Calculated properties

DFT (r2SCAN) run on tetragonal LaV2Ge2 (I4/mmm, no. 139) finished: reflectivity at 450 nm = 44 %, reflectivity at 550 nm = 50 %, reflectivity at 633 nm = 49 %, reflectivity at 650 nm = 49 %
DFT (r2SCAN) run on orthorhombic CuAg5Zn2 (Amm2, no. 38) finished: reflectivity at 450 nm = 70 %, reflectivity at 550 nm = 90 %, reflectivity at 633 nm = 92 %, reflectivity at 650 nm = 92 %
DFT (r2SCAN) run on monoclinic TaPd2Pt8 (C2/m, no. 12) finished: reflectivity at 450 nm = 61 %, reflectivity at 550 nm = 67 %, reflectivity at 633 nm = 71 %, reflectivity at 650 nm = 72 %
DFT (r2SCAN) run on cubic MnRuIrSn (F-43m, no. 216) finished: reflectivity at 450 nm = 47 %, reflectivity at 550 nm = 45 %, reflectivity at 633 nm = 46 %, reflectivity at 650 nm = 48 %
DFT (r2SCAN) run on orthorhombic Y7Ir2Se2 (Imm2, no. 44) finished: reflectivity at 450 nm = 35 %, reflectivity at 550 nm = 39 %, reflectivity at 633 nm = 44 %, reflectivity at 650 nm = 44 %
DFT (r2SCAN) run on tetragonal Mg4Pt3Au (P4/mmm, no. 123) finished: reflectivity at 450 nm = 67 %, reflectivity at 550 nm = 69 %, reflectivity at 633 nm = 70 %, reflectivity at 650 nm = 70 %
r2SCAN+rVV10 run on La2IrCl (R-3m) finished: reflectivity at 450 nm = 35 %, reflectivity at 550 nm = 20 %, reflectivity at 633 nm = 28 %, reflectivity at 650 nm = 31 %
DFT (r2SCAN) run on monoclinic La4Ru2Zn3 (C2/m, no. 12) finished: reflectivity at 450 nm = 53 %, reflectivity at 550 nm = 51 %, reflectivity at 633 nm = 54 %, reflectivity at 650 nm = 54 %
DFT (r2SCAN) run on tetragonal Sc5Ni4Al (P4/mmm, no. 123) finished: reflectivity at 450 nm = 40 %, reflectivity at 550 nm = 40 %, reflectivity at 633 nm = 40 %, reflectivity at 650 nm = 41 %
DFT (r2SCAN) run on body-centered cubic Pb finished: reflectivity at 450 nm = 71 %, reflectivity at 550 nm = 65 %, reflectivity at 633 nm = 74 %, reflectivity at 650 nm = 76 %
DFT (r2SCAN) run on orthorhombic Ce3Ni2Sn7 (Cmmm, no. 65) finished: reflectivity at 450 nm = 50 %, reflectivity at 550 nm = 55 %, reflectivity at 633 nm = 57 %, reflectivity at 650 nm = 57 %
DFT (r2SCAN) run on tetragonal Sr2Ni3AgSb4 (P-4m2, no. 115) finished: reflectivity at 450 nm = 37 %, reflectivity at 550 nm = 29 %, reflectivity at 633 nm = 41 %, reflectivity at 650 nm = 45 %